With HSE06, we obtain for As3 Ba1(010) in P21/c, no. 14 (11.7-Å-thick slab) a work function of 4.0 eV.
Calculations on B1 Mo1 W1(131) in Fmmm, no. 69 with r²SCAN yield a work function of 4.7 eV.
With r²SCAN, we obtain for Mg1 O15 V6(100) in Cm, no. 8 (top layer O, then O and O) a work function of 6.4 eV.
Calculations on B6 Co21 Sn2(110) in Fm-3m, no. 225 with r²SCAN yield a work function of 4.5 eV.